DFT results

optB86b-vdW gives Ru3Sn7 (Im-3m) an E_form of -0.20 eV/atom.

r2SCAN gives trigonal Co1 Ge7 (P3̄m1) an E_form of 0.01 eV/atom.